Calculated properties

compound, symmetry, theory, unit cell volume [Å³], number of formula units Z, volume per atom [Å³]
Cs₂Rb₃H₅, C2/m, r2SCAN+rVV10, 570.6, 2, 28.53
In₃AlP₄, P3m1, PET-OMAD-S (machine-learned potential), 192.8, 1, 24.11